First-principles data

Formula	Symmetry	Theory	Remark	Result
RbTlSe	P3m1, #156	r2SCAN+rVV10	-	unit cell volume (Z = 1) 108.4 Å³; volume per atom 36.14 Å³
C11b Hf₂Cu	-	r2SCAN0	-	volume of the conventional unit cell (Z = 2) 112.9 Å³
CsRbHOBr	Cm, #8	r2SCAN	-	conventional cell volume (Z = 2) 292.2 Å³
VNi	P4/mmm, #123	HSE06	-	cell volume V 22.93 Å³; number of atoms in the cell 2
Hf₂Zr₃TiFeSe₂	Cm, #8	PET-OMat-S (machine-learned potential)	-	unit cell volume (36 atoms) 674.9 Å³
wurtzite AlSb	P63mc	RPBE	-	cell volume V (4 atoms) 123.7 Å³
Pb₂ZrTiO₆	Imm2, #44	PBEsol	-	volume of the conventional unit cell 266.4 Å³; number of atoms in the cell 20
MgCdHg₂Te₄	I-4m2, #119	r2SCAN	-	volume of the conventional unit cell (16 atoms) 451.8 Å³
(H₂O₂)(Cl₂)₂	C2, #5	r2SCAN+D4	-	unit cell volume (Z = 2) 280.2 Å³
VCrIr₃Mn₃	P-6m2, #187	r2SCAN	doubtful: a missing or small moment may come from starting with too little spin, or none	cell volume V (Z = 1) 99.27 Å³
hexagonal VB₂	-	revTPSS	-	unit cell volume (3 atoms) 23.07 Å³
Co₄InAs₃	Imm2, #44	r2SCAN	-	cell volume V 224.3 Å³; number of formula units Z 2; volume per atom 14.02 Å³
Li2CuPS4	Aem2	r2SCAN	-	volume of the unit cell (Z = 4) 593.2 Å³
MoAsTeSe	P-3m1	r2SCAN+D4	-	cell volume V (8 atoms) 190.3 Å³
MgCdZnSe₃	P3m1, #156	SCAN	-	unit cell volume 153.9 Å³; number of formula units Z 1; volume per atom 25.64 Å³
beta-Rb₂C₂O₄	-	HSE06	-	volume of the unit cell 264.6 Å³; number of formula units Z 2
AgHg₂BSe₄	I-4, #82	PBEsol	-	unit-cell volume (16 atoms) 375.7 Å³; volume per atom 23.48 Å³
CdZnTe₂	R3m, #160	PBEsol	-	cell volume (hexagonal axes) 372.1 Å³; number of atoms in the cell 12
BeMnF₆	Imm2, #44	r2SCAN+U	-	cell volume V 204.2 Å³; number of atoms in the cell 16; volume per atom 12.76 Å³
CoRh2Ir	I-4m2	SevenNet-l3i5 (machine-learned potential)	-	cell volume 108.0 Å³; number of atoms in the cell 8; volume per atom 13.50 Å³
Mg₂Rh₃Ga₅	C2/c, #15	r2SCAN	-	unit cell volume 630.8 Å³; number of formula units Z 4; volume per atom 15.77 Å³
CuCd₂GaS₄	I-42m, #121	HSE06	-	volume of the conventional unit cell (Z = 2) 353.6 Å³; volume per atom 22.10 Å³
Ta₄TiPt₃	Cmmm, #65	PBEsol	-	cell volume 259.5 Å³; number of atoms in the cell 16
V₁₀Mn	C2/m, #12	PBEsol	-	cell volume (22 atoms) 277.9 Å³